We ran DFT (r2SCAN) on orthorhombic La1 Ni1 Si2 (Cmcm) and found that its Ni quadrupolar coupling magnitude is 6.28 MHz and its highest zero-field quadrupole resonance frequency of the Ni nuclei is 3.20 MHz. We ran DFT (r2SCAN) on ScWN3 (R3c) and found that its formation energy from the elements is -1.11 eV per atom.